## AlBNSb (P-6m2)
PBE+D3(BJ) results
cell volume V (Z = 1): 64.49 Å³